Calculated properties

Crystal & Symmetry & Case & Theory & Result \\
\hline
trigonal NiCrTeO$_{6}$ & P$\bar{3}$1c & - & r2SCAN+U & shortest Cr–O distance 1.92 Å; shortest Te–O distance 1.93 Å; shortest Ni–O distance 2.11 Å \\
NbVP & P-62m & - & r2SCAN & average volume per atom 14 Å^3/atom \\
tetragonal CoPt(100) on tetragonal La$_{2}$BiO$_{2}$(101) & - & - & r2SCAN+rVV10 & interface separation energy 2.31 J/m²; minimum atom–atom distance between film and substrate 2.34 Å; ΔΦ (CoPt relative to La$_{2}$BiO$_{2}$) 1.31 eV \\
trigonal TbAl$_{3}$Cl$_{12}$ & P3$_{1}$12 & vacant chlorine site, 6c position, (x, y, z) = (0.01, 0.18, 0.51), growth chemical potentials minimizing the defect's E$_{form}$ & r2SCAN+rVV10 with HSE06 band edges & formation energy with the Fermi level at midgap 0.96 eV \\
tetragonal ZnScN & P4/nmm & - & r2SCAN & density ρ 5.53 g/cc; decomposition energy (negative if stable) 139 meV atom⁻¹; cohesive energy per atom 4.74 eV per atom; total DOS at the Fermi energy 0.23 per eV per atom \\
orthorhombic Gd$_{3}$TaO$_{7}$ & Pnma & - & r2SCAN & Bader partial charge averaged over Gd sites 2.18 e; Bader partial charge averaged over Ta sites 3.02 e; Bader partial charge averaged over O sites -1.36 e \\
GaRhS3 & Pnma & holes & r2SCAN + spin-orbit coupling & S (600 K, doping 1e+18 cm⁻³) 731 μV K⁻¹; S (600 K, doping 1e+19 cm⁻³) 533 μV K⁻¹; S (600 K, doping 1e+20 cm⁻³) 338 μV K⁻¹; S (600 K, doping 1e+21 cm⁻³) 160 μV K⁻¹ \\
orthorhombic YFe$_{2}$AlC & Cmcm & - & r2SCAN & Bader partial charge averaged over Y sites 1.80 e; Bader partial charge averaged over Fe sites -0.65 e; Bader partial charge averaged over Al sites 1.04 e; Bader partial charge averaged over C sites -1.54 e \\